First-principles data

Within SevenNet-0+D3(BJ) (machine-learned potential), Ag2SnSeSTe [Cc] is found to have a cell volume (24 atoms) of 671.9 Å³.
tetragonal Na<sub>2</sub>SeI<sub>4</sub> [I4/mmm] was studied in PBEsol, where its cell volume equals 504.8 Å³ and its number of formula units Z equals 2.
Within r2SCAN+U, monoclinic lutetium nickelate is found to have a cell volume of 205.6 Å³, a number of atoms in the cell of 20 and a volume per atom of 10.28 Å³.
monoclinic ordered In<sub>0.5</sub>Ga<sub>0.5</sub>P<sub>0.75</sub>As<sub>0.25</sub> [Pm] was studied in PBEsol, where its cell volume (8 atoms) equals 186.1 Å³.
Within PET-OMAD-S (machine-learned potential), cubic ZrCu<sub>2</sub>Cd [Fm-3m] is found to have a cell volume of 250.5 Å³, a number of atoms in the cell of 16 and a volume per atom of 15.66 Å³.
Within rev-vdW-DF2, InGa3N3Sb [P3m1] is found to have a cell volume (Z = 1) of 127.8 Å³.
rhombohedral Ag<sub>3</sub>SO<sub>3</sub>F<sub>3</sub> [R3] was studied in PBEsol (remark: doubtful: it relaxed to a cell whose proportions differ from the given one's by over 8%), where its cell volume (hexagonal axes, Z = 3) equals 492.6 Å³.
Within PET-MAD-S 1.6 (machine-learned potential), orthorhombic HfTi<sub>2</sub>Sb [Cmcm] is found to have a cell volume (Z = 4) of 312.6 Å³.